DFT results

Crystal; Symmetry; Functional; Remark; Result
amorphous Fe-B-Co (25 at.% B and 8 at.% Co, balance Fe); -; r2SCAN meta-GGA; a learned potential made the glass; "mass density 7.346 g/cm^3; mean coordination number 12.055; avg. bond length 2.438 angstrom; energy of formation -0.010 eV per atom"
BaCdSn3; I4mm, No. 107; r2SCAN meta-GGA; -; "ρ 6.49 g/cm^3; energy above the convex hull of competing phases 45 meV/atom; cohesive energy 2.98 eV per atom; density of states at the Fermi level 0.37 per eV per atom"
amorphous Ti-Te-O (cation ratio Ti:Te = 57:43); -; r²SCAN+rVV10; a learned potential made the glass; "mass density 4.699 g/cm^3; tensile modulus 72.785 GPa; average cation coordination 4.845; avg. bond length 1.936 angstrom; energy of formation -2.342 eV per atom"
NdIr3Ga2; P6/mmm, No. 191; r2SCAN meta-GGA; -; "ρ 13.69 g/cm^3; energy above the convex hull of competing phases -27 meV/atom; density of states at the Fermi level 0.53 per eV per atom"
amorphous Fe56Ni20Nb16Co8; -; r2SCAN meta-GGA; a learned potential made the glass; "mass density 8.241 g/cm^3; mean coordination number 12.645; avg. bond length 2.630 angstrom; energy of formation 0.085 eV per atom"
Lu4(Te4O10)(SO4)4; P-1; r2SCAN meta-GGA; -; "ρ 5.27 g/cm^3; energy above the convex hull of competing phases -8 meV/atom; cohesive energy 5.03 eV per atom"
Ba24LaO25; R-3m, No. 166; r2SCAN meta-GGA; -; "ρ 6.04 g/cm^3; energy above the convex hull of competing phases -2 meV/atom; cohesive energy 5.26 eV per atom; density of states at the Fermi level 0.10 per eV per atom"
MnAlO2(BO3); Cmc2_1, No. 36; r²SCAN+U; -; "ρ 3.96 g/cm^3; energy above the convex hull of competing phases 105 meV/atom"
Heusler Cu2ZrAl; Fm-3m; r2SCAN meta-GGA; -; "ρ 6.82 g/cm^3; energy above the convex hull of competing phases 8 meV/atom; cohesive energy 4.66 eV per atom; density of states at the Fermi level 0.30 per eV per atom"
Hg4S3Se; P3m1; DFT (PBEsol); -; "ρ 7.695 g/cm^3; mean nearest-neighbour distance 2.564 angstrom; a-axis lattice constant 4.207 angstrom; length of lattice vector c 13.76 angstrom; mean distance between the mercury site and the 4 closest atoms 2.579 angstrom"
In2BiAs; I-42d, No. 122; r2SCAN meta-GGA; -; "ρ 6.434 g/cm^3; mean nearest-neighbour distance 2.728 angstrom; a-axis lattice constant 6.443 angstrom; length of lattice vector c 12.77 angstrom; mean distance between the bismuth site and the 4 closest atoms 2.904 angstrom"
TiNb2S4; C2/m, No. 12; r2SCAN meta-GGA; -; ρ 4.87 g/cm^3